- tetragonal NbRhAuZn (No. 99): DFT (r2SCAN) plasma frequency 5.21 eV, rms Fermi velocity 6.31 ×10⁵ m/s, resistivity times mean free path 12.0 ×10⁻¹⁶ Ω m², lowest plasma frequency 4.55 eV, highest plasma frequency 5.51 eV, resistivity times mean free path along best axis 10.1 ×10⁻¹⁶ Ω m²
- tetragonal nickel subsulfide (Ni₃S₂) (No. 113): DFT (r2SCAN) plasma frequency 2.85 eV, rms Fermi velocity 2.48 ×10⁵ m/s, resistivity times mean free path 16.5 ×10⁻¹⁶ Ω m², lowest plasma frequency 2.15 eV, highest plasma frequency 3.89 eV, resistivity times mean free path along best axis 9.07 ×10⁻¹⁶ Ω m²
- tetragonal TaNi₃Pt₄ (No. 139): DFT (r2SCAN) plasma frequency 2.84 eV, rms Fermi velocity 2.64 ×10⁵ m/s, resistivity times mean free path 17.9 ×10⁻¹⁶ Ω m², lowest plasma frequency 2.28 eV, highest plasma frequency 3.09 eV, resistivity times mean free path along best axis 15.5 ×10⁻¹⁶ Ω m²
- rhombohedral FrIrCl₆ (No. 166): r²SCAN+rVV10 plasma frequency 1.15 eV, rms Fermi velocity 1.68 ×10⁵ m/s, resistivity times mean free path 66.3 ×10⁻¹⁶ Ω m², lowest plasma frequency 0.67 eV, highest plasma frequency 1.33 eV, resistivity times mean free path along best axis 50.2 ×10⁻¹⁶ Ω m²
- Cr5Os (P4/mmm): DFT (r2SCAN) plasma frequency 2.85 eV, rms Fermi velocity 2.83 ×10⁵ m/s, resistivity times mean free path 19.6 ×10⁻¹⁶ Ω m², lowest plasma frequency 2.26 eV, highest plasma frequency 3.10 eV, resistivity times mean free path along best axis 17.2 ×10⁻¹⁶ Ω m²
- tetragonal Co₄Ni (No. 87): DFT (r2SCAN) plasma frequency 6.85 eV, rms Fermi velocity 4.61 ×10⁵ m/s, resistivity times mean free path 6.90 ×10⁻¹⁶ Ω m², lowest plasma frequency 6.79 eV, highest plasma frequency 6.97 eV, resistivity times mean free path along best axis 6.20 ×10⁻¹⁶ Ω m²
- cubic Ti₃SnB (No. 221): DFT (r2SCAN) plasma frequency 2.80 eV, rms Fermi velocity 2.77 ×10⁵ m/s, resistivity times mean free path 17.5 ×10⁻¹⁶ Ω m²
- tetragonal TiTa₂Pt (No. 131): DFT (r2SCAN) plasma frequency 3.46 eV, rms Fermi velocity 4.30 ×10⁵ m/s, resistivity times mean free path 18.2 ×10⁻¹⁶ Ω m², lowest plasma frequency 3.21 eV, highest plasma frequency 3.90 eV, resistivity times mean free path along best axis 13.8 ×10⁻¹⁶ Ω m²
- Nb2NiIr (P4/mmm): DFT (r2SCAN) plasma frequency 6.51 eV, rms Fermi velocity 5.58 ×10⁵ m/s, resistivity times mean free path 7.07 ×10⁻¹⁶ Ω m², lowest plasma frequency 6.40 eV, highest plasma frequency 6.73 eV, resistivity times mean free path along best axis 7.01 ×10⁻¹⁶ Ω m²
- orthorhombic iron palladium (FePd) (No. 51): DFT (r2SCAN) plasma frequency 6.38 eV, rms Fermi velocity 5.93 ×10⁵ m/s, resistivity times mean free path 9.14 ×10⁻¹⁶ Ω m², lowest plasma frequency 6.11 eV, highest plasma frequency 6.81 eV, resistivity times mean free path along best axis 6.72 ×10⁻¹⁶ Ω m²
- orthorhombic Ba₈Au₃In₂ (No. 65): DFT (r2SCAN) plasma frequency 2.40 eV, rms Fermi velocity 2.96 ×10⁵ m/s, resistivity times mean free path 27.2 ×10⁻¹⁶ Ω m², lowest plasma frequency 1.99 eV, highest plasma frequency 2.57 eV, resistivity times mean free path along best axis 23.2 ×10⁻¹⁶ Ω m²
- monoclinic Ni₃SiS₄ (No. 5): DFT (r2SCAN) plasma frequency 0.65 eV, rms Fermi velocity 1.25 ×10⁵ m/s, resistivity times mean free path 162 ×10⁻¹⁶ Ω m², lowest plasma frequency 0.37 eV, highest plasma frequency 0.97 eV, resistivity times mean free path along best axis 81.9 ×10⁻¹⁶ Ω m²